Ir₂CoScB₂ (Cccm)
functional: LAK
remark: doubtful: it includes the strain energy of another functional's geometry
mixing enthalpy with respect to P6/mmm ScIr₃B₂ and P6/mmm ScCo₃B₂: -31.26 meV atom⁻¹